First-principles data

compound  space group  method  rms displacement along one axis at 0 K (Sc) [Å]  rms displacement along one axis at 0 K (P) [Å]  rms displacement along one axis at 0 K (N) [Å]
tetragonal Sc$_{2}$P$_{3}$N$_{7}$  P-42$_{1}$m, No. 113  r²SCAN  0.043  0.036  0.051